DFT results

| Compound | Symmetry | Case | Theory | Remark | Highest stable charge [e] |
|---|---|---|---|---|---|
| monoclinic hafnium(IV) oxide | P2$_1$/c | S–Sr complex (S$_{O}$–Sr$_{Hf}$) | hybrid DFT (HSE06) | S_O–Sr_Hf(+4) may not be converged; shallow levels aren't counted | 4 |